1. Ge3Si2O(PO4)6 [P-31c], electrons: HSE06 Seebeck coefficient at 900 K (doping 1e+18 per cm³) -578 μV/K, Seebeck coefficient at 900 K (doping 1e+19 per cm³) -381 μV/K, Seebeck coefficient at 900 K (doping 1e+20 per cm³) -191 μV/K, Seebeck coefficient at 900 K (doping 1e+21 per cm³) -40 μV/K
2. GeSb2Se4 [R3m, no. 160], CB electrons: r2SCAN+SOC (remark: The undoped crystal's own electrons and holes change the coefficient by 10 μV/K or more up to 10¹⁹ per cm³ at 300 K, up to 10²⁰ at 600 K and up to 10²⁰ at 900 K, and the second set's often at heavier doping and lower temperature too. Those values, of which some even have their sign reversed, hang on the gap, and on giving electrons and holes the same relaxation time. r2SCAN usually makes a gap too narrow. HSE06 gives these bands a gap of 0.08 eV) Seebeck coefficient at 900 K (doping 1e+18 per cm³) -6 μV/K, Seebeck coefficient at 900 K (doping 1e+19 per cm³) -25 μV/K, Seebeck coefficient at 900 K (doping 1e+20 per cm³) -148 μV/K, Seebeck coefficient at 900 K (doping 1e+21 per cm³) -98 μV/K
3. BaSr4S5 [Immm, no. 71], CB electrons: HSE06+SOC Seebeck coefficient at 900 K (doping 1e+18 per cm³) -637 μV/K, Seebeck coefficient at 900 K (doping 1e+19 per cm³) -439 μV/K, Seebeck coefficient at 900 K (doping 1e+20 per cm³) -246 μV/K, Seebeck coefficient at 900 K (doping 1e+21 per cm³) -89 μV/K
4. K2NaGaP2 [Ibam, no. 72], mobile holes (h⁺): r2SCAN+SOC Seebeck coefficient at 900 K (doping 1e+18 per cm³) 808 μV/K, Seebeck coefficient at 900 K (doping 1e+19 per cm³) 610 μV/K, Seebeck coefficient at 900 K (doping 1e+20 per cm³) 412 μV/K, Seebeck coefficient at 900 K (doping 1e+21 per cm³) 216 μV/K
5. Rb3PdF5 [P4/mbm, no. 127], CB electrons: HSE06+SOC (remark: The electrons are so heavy that they may hop rather than move in bands, which the calculation assumes) Seebeck coefficient at 900 K (doping 1e+18 per cm³) -803 μV/K, Seebeck coefficient at 900 K (doping 1e+19 per cm³) -604 μV/K, Seebeck coefficient at 900 K (doping 1e+20 per cm³) -405 μV/K, Seebeck coefficient at 900 K (doping 1e+21 per cm³) -200 μV/K
6. Bi3Mg2Sb3O14 [R-3m, no. 166], CB electrons: r2SCAN+SOC Seebeck coefficient at 900 K (doping 1e+18 per cm³) -678 μV/K, Seebeck coefficient at 900 K (doping 1e+19 per cm³) -480 μV/K, Seebeck coefficient at 900 K (doping 1e+20 per cm³) -288 μV/K, Seebeck coefficient at 900 K (doping 1e+21 per cm³) -123 μV/K
7. CuAlGeTe4 [I-4, no. 82], CB electrons: HSE06+SOC Seebeck coefficient at 900 K (doping 1e+18 per cm³) -156 μV/K, Seebeck coefficient at 900 K (doping 1e+19 per cm³) -329 μV/K, Seebeck coefficient at 900 K (doping 1e+20 per cm³) -174 μV/K, Seebeck coefficient at 900 K (doping 1e+21 per cm³) -89 μV/K
8. ZnSiSb2 [I-42d], electrons: r2SCAN+SOC (remark: The undoped crystal's own electrons and holes change the coefficient by 10 μV/K or more up to 10¹⁹ per cm³ at 900 K, and the second set's often at heavier doping and lower temperature too. Those values hang on the gap, and on giving electrons and holes the same relaxation time. r2SCAN usually makes a gap too narrow. HSE06 gives these bands a gap of 1.02 eV) Seebeck coefficient at 900 K (doping 1e+18 per cm³) -315 μV/K, Seebeck coefficient at 900 K (doping 1e+19 per cm³) -471 μV/K, Seebeck coefficient at 900 K (doping 1e+20 per cm³) -290 μV/K, Seebeck coefficient at 900 K (doping 1e+21 per cm³) -125 μV/K
9. antiperovskite Sr3SbN [Pm-3m], electrons: r2SCAN+SOC (remark: The undoped crystal's own electrons and holes change the coefficient by 10 μV/K or more up to 10¹⁸ per cm³ at 600 K and up to 10¹⁹ at 900 K, and the second set's often at heavier doping and lower temperature too. Those values hang on the gap, and on giving electrons and holes the same relaxation time. r2SCAN usually makes a gap too narrow. HSE06 gives these bands a gap of 0.86 eV) Seebeck coefficient at 900 K (doping 1e+18 per cm³) -158 μV/K, Seebeck coefficient at 900 K (doping 1e+19 per cm³) -318 μV/K, Seebeck coefficient at 900 K (doping 1e+20 per cm³) -178 μV/K
10. Ba2CaB6O12 [R-3c, no. 167], mobile holes (h⁺): r2SCAN+SOC Seebeck coefficient at 900 K (doping 1e+18 per cm³) 786 μV/K, Seebeck coefficient at 900 K (doping 1e+19 per cm³) 588 μV/K, Seebeck coefficient at 900 K (doping 1e+20 per cm³) 389 μV/K, Seebeck coefficient at 900 K (doping 1e+21 per cm³) 187 μV/K
11. Dion–Jacobson RbNdTa2O7 [P4/mmm, no. 123], mobile holes (h⁺): HSE06 Seebeck coefficient at 900 K (doping 1e+18 per cm³) 813 μV/K, Seebeck coefficient at 900 K (doping 1e+19 per cm³) 615 μV/K, Seebeck coefficient at 900 K (doping 1e+20 per cm³) 417 μV/K, Seebeck coefficient at 900 K (doping 1e+21 per cm³) 226 μV/K
12. cubic RbPbCl3, CB electrons: HSE06+SOC Seebeck coefficient at 900 K (doping 1e+18 per cm³) -439 μV/K, Seebeck coefficient at 900 K (doping 1e+19 per cm³) -248 μV/K, Seebeck coefficient at 900 K (doping 1e+20 per cm³) -103 μV/K
13. Cu3PSe4 [I-42m, no. 121], mobile holes (h⁺): HSE06+SOC Seebeck coefficient at 900 K (doping 1e+18 per cm³) 477 μV/K, Seebeck coefficient at 900 K (doping 1e+19 per cm³) 498 μV/K, Seebeck coefficient at 900 K (doping 1e+20 per cm³) 309 μV/K, Seebeck coefficient at 900 K (doping 1e+21 per cm³) 150 μV/K
14. HfS3 [P21/m, no. 11], mobile holes (h⁺): HSE06+SOC Seebeck coefficient at 900 K (doping 1e+18 per cm³) 742 μV/K, Seebeck coefficient at 900 K (doping 1e+19 per cm³) 544 μV/K, Seebeck coefficient at 900 K (doping 1e+20 per cm³) 347 μV/K, Seebeck coefficient at 900 K (doping 1e+21 per cm³) 163 μV/K
15. SrNb2O4 [Pbcm, no. 57], mobile holes (h⁺): r2SCAN+SOC Seebeck coefficient at 900 K (doping 1e+18 per cm³) 590 μV/K, Seebeck coefficient at 900 K (doping 1e+19 per cm³) 395 μV/K, Seebeck coefficient at 900 K (doping 1e+20 per cm³) 207 μV/K, Seebeck coefficient at 900 K (doping 1e+21 per cm³) 80 μV/K
16. LuBi2O4Cl [P4/mmm, no. 123], CB electrons: HSE06+SOC Seebeck coefficient at 900 K (doping 1e+18 per cm³) -490 μV/K, Seebeck coefficient at 900 K (doping 1e+19 per cm³) -295 μV/K, Seebeck coefficient at 900 K (doping 1e+20 per cm³) -124 μV/K
17. Ag2HgSiSe3S [Cm, no. 8], mobile holes (h⁺): r2SCAN+SOC (remark: The undoped crystal's own electrons and holes change the coefficient by 10 μV/K or more up to 10¹⁸ per cm³ at 600 K and up to 10¹⁹ at 900 K, and the second set's often at heavier doping and lower temperature too. Those values, of which some even have their sign reversed, hang on the gap, and on giving electrons and holes the same relaxation time. r2SCAN usually makes a gap too narrow. HSE06 gives these bands a gap of 1.21 eV) Seebeck coefficient at 900 K (doping 1e+18 per cm³) -84 μV/K, Seebeck coefficient at 900 K (doping 1e+19 per cm³) 459 μV/K, Seebeck coefficient at 900 K (doping 1e+20 per cm³) 315 μV/K, Seebeck coefficient at 900 K (doping 1e+21 per cm³) 144 μV/K
18. Na3MgHP2O8 [P-1, no. 2], CB electrons: HSE06+SOC Seebeck coefficient at 900 K (doping 1e+18 per cm³) -544 μV/K, Seebeck coefficient at 900 K (doping 1e+19 per cm³) -347 μV/K, Seebeck coefficient at 900 K (doping 1e+20 per cm³) -163 μV/K
19. YP7 [P21/c, no. 14], CB electrons: r2SCAN+SOC (remark: The undoped crystal's own electrons and holes change the coefficient by 10 μV/K or more up to 10¹⁸ per cm³ at 600 K and up to 10¹⁹ at 900 K, and the second set's often at heavier doping and lower temperature too. Those values hang on the gap, and on giving electrons and holes the same relaxation time. r2SCAN usually makes a gap too narrow. HSE06 gives these bands a gap of 1.14 eV) Seebeck coefficient at 900 K (doping 1e+18 per cm³) -189 μV/K, Seebeck coefficient at 900 K (doping 1e+19 per cm³) -423 μV/K, Seebeck coefficient at 900 K (doping 1e+20 per cm³) -285 μV/K, Seebeck coefficient at 900 K (doping 1e+21 per cm³) -104 μV/K
20. CaBi2Se4 [R-3m, no. 166], CB electrons: HSE06+SOC Seebeck coefficient at 900 K (doping 1e+18 per cm³) -307 μV/K, Seebeck coefficient at 900 K (doping 1e+19 per cm³) -275 μV/K, Seebeck coefficient at 900 K (doping 1e+20 per cm³) -125 μV/K
21. RbTl(SO4)2 [R32, no. 155], CB electrons: HSE06+SOC Seebeck coefficient at 900 K (doping 1e+18 per cm³) -699 μV/K, Seebeck coefficient at 900 K (doping 1e+19 per cm³) -501 μV/K, Seebeck coefficient at 900 K (doping 1e+20 per cm³) -304 μV/K, Seebeck coefficient at 900 K (doping 1e+21 per cm³) -111 μV/K
22. InSiTe [R-3m], holes: r2SCAN+SOC (remark: The undoped crystal's own electrons and holes change the coefficient by 10 μV/K or more up to 10¹⁸ per cm³ at 600 K and up to 10¹⁹ at 900 K, and the second set's often at heavier doping and lower temperature too. Those values, of which some even have their sign reversed, hang on the gap, and on giving electrons and holes the same relaxation time. r2SCAN usually makes a gap too narrow. HSE06 gives these bands a gap of 0.78 eV) Seebeck coefficient at 900 K (doping 1e+18 per cm³) -12 μV/K, Seebeck coefficient at 900 K (doping 1e+19 per cm³) 285 μV/K, Seebeck coefficient at 900 K (doping 1e+20 per cm³) 161 μV/K
23. KSeO2F [P21/m], electrons: r2SCAN+SOC Seebeck coefficient at 900 K (doping 1e+18 per cm³) -780 μV/K, Seebeck coefficient at 900 K (doping 1e+19 per cm³) -581 μV/K, Seebeck coefficient at 900 K (doping 1e+20 per cm³) -383 μV/K, Seebeck coefficient at 900 K (doping 1e+21 per cm³) -188 μV/K
24. Ag2HgSnS4 [I-42m, no. 121], CB electrons: HSE06+SOC Seebeck coefficient at 900 K (doping 1e+18 per cm³) -390 μV/K, Seebeck coefficient at 900 K (doping 1e+19 per cm³) -207 μV/K, Seebeck coefficient at 900 K (doping 1e+20 per cm³) -77 μV/K
25. Ag2MgSiSe3S [Cm, no. 8], mobile holes (h⁺): HSE06+SOC Seebeck coefficient at 900 K (doping 1e+18 per cm³) 730 μV/K, Seebeck coefficient at 900 K (doping 1e+19 per cm³) 532 μV/K, Seebeck coefficient at 900 K (doping 1e+20 per cm³) 336 μV/K, Seebeck coefficient at 900 K (doping 1e+21 per cm³) 150 μV/K
26. SnGe3Te4 [R3m], holes: HSE06+SOC Seebeck coefficient at 900 K (doping 1e+18 per cm³) 43 μV/K, Seebeck coefficient at 900 K (doping 1e+19 per cm³) 174 μV/K, Seebeck coefficient at 900 K (doping 1e+20 per cm³) 199 μV/K
27. CdSiAsP [I212121, no. 24], CB electrons: r2SCAN+SOC Seebeck coefficient at 900 K (doping 1e+18 per cm³) -602 μV/K, Seebeck coefficient at 900 K (doping 1e+19 per cm³) -406 μV/K, Seebeck coefficient at 900 K (doping 1e+20 per cm³) -226 μV/K, Seebeck coefficient at 900 K (doping 1e+21 per cm³) -108 μV/K
28. Zn2GeSiAs4 [I-4], holes: r2SCAN+SOC (remark: The undoped crystal's own electrons and holes change the coefficient by 10 μV/K or more up to 10¹⁸ per cm³ at 900 K, and the second set's often at heavier doping and lower temperature too. Those values hang on the gap, and on giving electrons and holes the same relaxation time. r2SCAN usually makes a gap too narrow. HSE06 gives these bands a gap of 1.34 eV) Seebeck coefficient at 900 K (doping 1e+18 per cm³) 588 μV/K, Seebeck coefficient at 900 K (doping 1e+19 per cm³) 441 μV/K, Seebeck coefficient at 900 K (doping 1e+20 per cm³) 255 μV/K, Seebeck coefficient at 900 K (doping 1e+21 per cm³) 113 μV/K
29. CsDyS2 [R-3m], electrons: HSE06 Seebeck coefficient at 900 K (doping 1e+18 per cm³) -653 μV/K, Seebeck coefficient at 900 K (doping 1e+19 per cm³) -455 μV/K, Seebeck coefficient at 900 K (doping 1e+20 per cm³) -261 μV/K, Seebeck coefficient at 900 K (doping 1e+21 per cm³) -99 μV/K
30. YWN3 [P21/m], electrons: HSE06+SOC Seebeck coefficient at 900 K (doping 1e+18 per cm³) -586 μV/K, Seebeck coefficient at 900 K (doping 1e+19 per cm³) -389 μV/K, Seebeck coefficient at 900 K (doping 1e+20 per cm³) -200 μV/K, Seebeck coefficient at 900 K (doping 1e+21 per cm³) -61 μV/K
31. ZrCuSiP [P4/nmm, no. 129], CB electrons: HSE06+SOC Seebeck coefficient at 900 K (doping 1e+18 per cm³) -15 μV/K, Seebeck coefficient at 900 K (doping 1e+19 per cm³) -15 μV/K, Seebeck coefficient at 900 K (doping 1e+20 per cm³) -15 μV/K, Seebeck coefficient at 900 K (doping 1e+21 per cm³) -15 μV/K
32. BeAs2 [C2/c], holes: HSE06+SOC Seebeck coefficient at 900 K (doping 1e+18 per cm³) 521 μV/K, Seebeck coefficient at 900 K (doping 1e+19 per cm³) 396 μV/K, Seebeck coefficient at 900 K (doping 1e+20 per cm³) 224 μV/K, Seebeck coefficient at 900 K (doping 1e+21 per cm³) 93 μV/K